First-principles data

According to r²SCAN, tetragonal InAg8 (space group I4/mmm) has a volume of the unit cell of 319.5 Å³, a number of atoms in the cell of 18 and a volume per atom of 17.75 Å³.
At the HSEsol level, orthorhombic GaInSb2P4 (space group Amm2) shows a unit-cell volume of 330.9 Å³ and a number of formula units Z of 2.
At the r²SCAN level, hexagonal Zn5Tm (space group P6/mmm) shows a conventional cell volume (6 atoms) of 97.08 Å³ and a volume per atom of 16.18 Å³.
At the MACE-MPA-0 (machine-learned potential) level, TaSbS5 (space group I4mm) shows a unit-cell volume (14 atoms) of 496.5 Å³.
According to CHGNet 0.3.0 (machine-learned potential), cubic NdS (space group Fm-3m) has a volume of the conventional unit cell of 190.3 Å³ and a number of formula units Z of 4.
According to GGA-PBEsol, trigonal ZrGe2SiO8 (space group P3m1) has a unit cell volume (12 atoms) of 265.2 Å³.
According to r²SCAN, orthorhombic AlGa2Zr2 (space group Fdd2) has a unit cell volume of 723.2 Å³, a number of formula units Z of 8 and a volume per atom of 18.08 Å³.
At the vdW-DF2 level, cubic CrSi (space group P213) shows a conventional cell volume of 102.3 Å³ and a number of atoms in the cell of 8.
At the r²SCAN level, tetragonal CdRb2F4 (space group I4/mmm) shows a volume of the unit cell (Z = 2) of 271.9 Å³.
At the DFT-LDA level, tetragonal Ag2Cs3Cl5 (space group P4/mmm) shows a unit-cell volume (Z = 1) of 251.0 Å³ and a volume per atom of 25.10 Å³.
At the r²SCAN level, cubic Al3Ga2Sr4Ge18 (space group P23) shows a unit cell volume of 1242 Å³, a number of atoms in the cell of 54 and a volume per atom of 23.00 Å³.
According to HISS, tetragonal V4TaZr3Ge4 (space group I4mm) has a unit-cell volume (Z = 2) of 385.5 Å³.
According to MACE-MPA-0 (machine-learned potential), cubic AlCu (space group Pm-3m) has a unit cell volume of 26.45 Å³ and a number of atoms in the cell of 2.
At the PET-OMat-S (machine-learned potential) level, tetragonal Pd2USi2 (space group I4/mmm) shows a cell volume V (10 atoms) of 169.6 Å³.
According to r2SCAN+rVV10, monoclinic Au2RbBr5Cl2 (space group C2/c) has a volume of the conventional unit cell of 1220 Å³, a number of atoms in the cell of 40 and a volume per atom of 30.51 Å³.
At the r2SCAN+rVV10 level, RhGeTe (space group Pbca) shows a cell volume V of 471.1 Å³ and a number of atoms in the cell of 24.
At the r2SCAN+rVV10 level, monoclinic Ba6Ge2NH (space group P21/c) shows a volume of the conventional unit cell of 641.4 Å³ and a number of atoms in the cell of 20.
According to GGA-PBEsol, P2-CoNaO2 has a volume of the unit cell (Z = 2) of 74.90 Å³ and a volume per atom of 9.362 Å³.
According to DFT-LDA, hexagonal PtCuTi (space group P63/mmc) has a unit cell volume of 84.40 Å³, a number of formula units Z of 2 and a volume per atom of 14.07 Å³.
At the HSE level, monoclinic MgCd5S3Te3 (space group Cm) shows a volume of the conventional unit cell (24 atoms) of 711.3 Å³ and a volume per atom of 29.64 Å³.
According to r²SCAN, monoclinic Zr3Sr2O8 (space group C2/m) has a cell volume V (Z = 2) of 400.4 Å³.
At the r2SCAN+rVV10 level, CoNiGeAs (space group Pmn21) shows a unit-cell volume of 105.8 Å³, a number of formula units Z of 2 and a volume per atom of 13.22 Å³.
At the WC level, cubic AlNiCoIr (space group F-43m) shows a cell volume V of 194.0 Å³ and a number of formula units Z of 4.
According to r²SCAN, spinel SnGe2N4 has a unit-cell volume (56 atoms) of 616.0 Å³.